compound; space group; case; theory; remark; result
ordered GaSb0.25As0.75; P-43m, no. 215; Sb-on-Ga antisite (Sb_Ga); r2SCAN+rVV10 with HSE06 band edges; further charges may be stable; "no-phonon line energy for electron trapping by the defect in charge state +2 0.51 eV; Franck–Condon relaxation energy on electron trapping by the +2 charge state 0.23 eV; average vibrational quantum for electron capture by a centre of charge +2 19 meV; lower bound to the Huang-Rhys S factor for electron capture at a centre in charge state +2 12.1; classical barrier for nonradiative electron capture in the +2 charge state 0.08 eV; peak emission energy Eem for electron capture at charge +2 (if radiative) 0.27 eV"
La4Zr3O12; P1; O vacancy, site 1a at 0.66 0.49 0.18; r2SCAN with HSE06 band edges; -; "zero-phonon line for hole capture in charge state +1 4.04 eV; relaxation energy for hole capture in charge state +1 1.07 eV; average vibrational quantum for hole capture by a center of charge +1 48 meV; lower limit on the Huang–Rhys factor for hole capture by a center of charge +1 22.0; crossing-point barrier for nonradiative multiphonon hole capture by the center in charge state +1 2.08 eV; peak emission energy Eem for hole capture at charge +1 (if radiative) 2.98 eV"
alpha-lanthanum metaborate; -; O interstitial (O_i); r2SCAN with HSE06 band edges; further charges may be stable; "no-phonon line energy for electron trapping by the defect in charge state -1 5.10 eV; Franck–Condon relaxation energy on electron trapping by the -1 charge state 2.08 eV; peak emission energy Eem for electron capture at charge -1 (if radiative) 3.02 eV; emission FWHM at 300 K for electron capture in charge state -1 1.00 eV"
HfSiO4; I41/amd; W on Si's site; HSE06 hybrid DFT; -; "no-phonon line energy for electron trapping by the defect in charge state +2 3.99 eV; Franck–Condon relaxation energy on electron trapping by the +2 charge state 1.37 eV; average vibrational quantum for electron capture by a centre of charge +2 92 meV; lower bound to the Huang-Rhys S factor for electron capture at a centre in charge state +2 14.9; classical barrier for nonradiative electron capture in the +2 charge state 1.26 eV; peak emission energy Eem for electron capture at charge +2 (if radiative) 2.62 eV"
ordered GeSe0.25S0.75; P-1, no. 2; S-on-Ge antisite (S_Ge), 2i position, fractional coordinates 0.24, 0.86, 0.37; r2SCAN+rVV10 with HSE06 band edges; -; "zero-phonon line for hole capture in charge state -1 0.89 eV; relaxation energy for hole capture in charge state -1 0.59 eV; average vibrational quantum for hole capture by a center of charge -1 14 meV; lower limit on the Huang–Rhys factor for hole capture by a center of charge -1 41.5; crossing-point barrier for nonradiative multiphonon hole capture by the center in charge state -1 0.04 eV"
N-wollastonite (YSiO2N); C2/c, no. 15; N-on-O antisite (N_O), site (0.16, 0.48, 0.7), multiplicity 8, Wyckoff letter f; r2SCAN with HSE06 band edges; By its imaginary polar vibration the perfect crystal would distort at 0 K, and these numbers are for the undistorted form; "no-phonon line energy for electron trapping by the defect in charge state 0 4.32 eV; Franck–Condon relaxation energy on electron trapping by the 0 charge state 1.62 eV; average vibrational quantum for electron capture by a centre of charge 0 60 meV; peak emission energy Eem for electron capture at charge 0 (if radiative) 2.70 eV; emission FWHM at 300 K for electron capture in charge state 0 0.81 eV"
SnBa3TeS4; Cmcm, no. 63; S monovacancy (V_S), at (x, y, z) = (0.23, 0.23, 0.25), Wyckoff 8g; r2SCAN+rVV10 with HSE06 band edges; further charges may be stable; "no-phonon line energy for electron trapping by the defect in charge state +2 1.67 eV; classical barrier for nonradiative electron capture in the +2 charge state 0.04 eV"
InCuGeSe4; I-4, no. 82; Se monovacancy (V_Se); r2SCAN+rVV10 with HSE06 band edges; -; "zero-phonon line for hole capture in charge state -1 1.41 eV; relaxation energy for hole capture in charge state -1 0.28 eV; average vibrational quantum for hole capture by a center of charge -1 16 meV; lower limit on the Huang–Rhys factor for hole capture by a center of charge -1 17.7; crossing-point barrier for nonradiative multiphonon hole capture by the center in charge state -1 1.16 eV; peak emission energy Eem for hole capture at charge -1 (if radiative) 1.13 eV"
NaP; P212121; C on P's site, site 4a at 0.11 0.56 0.53; r2SCAN with HSE06 band edges; -; "zero-phonon line for hole capture in charge state -1 0.90 eV; relaxation energy for hole capture in charge state -1 0.36 eV; average vibrational quantum for hole capture by a center of charge -1 20 meV; lower limit on the Huang–Rhys factor for hole capture by a center of charge -1 17.6; crossing-point barrier for nonradiative multiphonon hole capture by the center in charge state -1 0.20 eV; peak emission energy Eem for hole capture at charge -1 (if radiative) 0.54 eV"
TiBa2S4; P21/m, no. 11; S-site F (F_S), 4f position, fractional coordinates -0.01, 0.01, 0.72; r2SCAN+rVV10 with HSE06 band edges; further charges may be stable; "zero-phonon line for hole capture in charge state 0 2.25 eV; relaxation energy for hole capture in charge state 0 0.63 eV; average vibrational quantum for hole capture by a center of charge 0 36 meV; lower limit on the Huang–Rhys factor for hole capture by a center of charge 0 17.5; crossing-point barrier for nonradiative multiphonon hole capture by the center in charge state 0 1.04 eV; peak emission energy Eem for hole capture at charge 0 (if radiative) 1.62 eV"
cubic Sc2O3; Ia-3; H on O's site; HSE06 hybrid DFT; -; "zero-phonon line for hole capture in charge state 0 5.11 eV; relaxation energy for hole capture in charge state 0 0.94 eV; average vibrational quantum for hole capture by a center of charge 0 70 meV; lower limit on the Huang–Rhys factor for hole capture by a center of charge 0 13.4; crossing-point barrier for nonradiative multiphonon hole capture by the center in charge state 0 4.61 eV; peak emission energy Eem for hole capture at charge 0 (if radiative) 4.17 eV"
α-beryllia; -; interstitial Cu atom (Cu_i); HSE06 hybrid DFT; further charges may be stable; "no-phonon line energy for electron trapping by the defect in charge state +2 6.67 eV; Franck–Condon relaxation energy on electron trapping by the +2 charge state 1.01 eV; average vibrational quantum for electron capture by a centre of charge +2 127 meV; classical barrier for nonradiative electron capture in the +2 charge state 7.95 eV; peak emission energy Eem for electron capture at charge +2 (if radiative) 5.66 eV; emission FWHM at 300 K for electron capture in charge state +2 0.85 eV"